Q: What does r²SCAN give for CuGaGeS4 (space group I-4) (at 300 K)?
A: The κ_lat (a axis) is 10 W m-1 K-1, the b-direction phonon thermal conductivity k_ph is 10 W m-1 K-1 and the κ_L,c is 12 W m-1 K-1.

Q: What does r²SCAN+rVV10 give for RbSnS4 (space group P21/c)?
A: The elastic modulus c44 is 13.0 GPa, the elastic modulus c55 is 9.5 GPa, the elastic modulus c66 is 16.5 GPa, the elastic modulus c15 is 3.0 GPa, the elastic modulus c25 is 5.4 GPa and the elastic modulus c35 is 1.7 GPa.

Task: estimate the OFR2 result for FeCo4Zn5 intermetallic (space group No. 123).
Answer: magnetic moment 0.81 μ_B/atom

Task: estimate the r²SCAN+SOC result for holes in ScInSe2 (space group R-3m) (remark: The undoped crystal's own electrons and holes change the coefficient by 10 μV/K or more up to 10¹⁹ per cm³ at 600 K and up to 10¹⁹ at 900 K, and the second set's often at heavier doping and lower temperature too. Those values hang on the gap, and on giving electrons and holes the same relaxation time. r2SCAN usually makes a gap too narrow. HSE06 gives these bands a gap of 0.44 eV).
Answer: Seebeck coefficient at 300 K and a carrier concentration of 1e+18 cm⁻³ 306 μV K⁻¹, Seebeck coefficient at 300 K and a carrier concentration of 1e+19 cm⁻³ 138 μV K⁻¹ and Seebeck coefficient at 300 K and a carrier concentration of 1e+20 cm⁻³ 37 μV K⁻¹

Q: What does LDA give for Sr2CoH5 (strontium cobalt hydride) (space group No. 107)?
A: The V/N is 12.0 Å³ per atom.

Q: What does r²SCAN+rVV10 give for SbXe2F9 (space group No. 9)?
A: The V/N is 17.8 Å³ per atom.

Q: What does r²SCAN give for Ti5S8 (titanium sulfide) (space group No. 12)?
A: The elastic modulus c46 is -7.3 GPa.

Task: estimate the r²SCAN+rVV10 and r²SCAN result for P2TeS6 (space group No. 146).
Answer: electron Fröhlich coupling constant 2.51, electron polaron binding energy 73 meV, polaron mass for electrons 3.1 m_e, Fröhlich electron-phonon coupling parameter for holes 2.54, binding energy of the hole polaron 76 meV and effective mass of the hole polaron 3.4 m_e

Q: What does r²SCAN give for Cu2AlBS4 (space group I-4) (at 300 K)?
A: The third-order force as a percentage of the second-order force for classical thermal displacements is 17, the percentage contribution of four-phonon processes to the scattering of heat-carrying phonons is 10 and the coherence contribution to lattice thermal conductivity in percent is 2.

Q: What does r²SCAN+U give for K3CdNi2F9 (potassium cadmium nickel fluoride) (space group No. 164)?
A: The V/N is 14.1 Å³ per atom.

Q: What does r²SCAN give for V3Ru4Si (vanadium ruthenium silicide) (space group No. 166)?
A: The electronic density of states at the Fermi level N(E_F) is 0.67 per eV per atom.

Task: estimate the HSE06+SOC result for Cu2BeSnS4 (copper beryllium tin sulfide) (space group No. 121).
Answer: intrinsic conductivity normalised by the relaxation time τ at 600 K 6.3e-05 ×10¹⁸ per Ω m s and intrinsic conductivity normalised by the relaxation time τ at 900 K 0.0055 ×10¹⁸ per Ω m s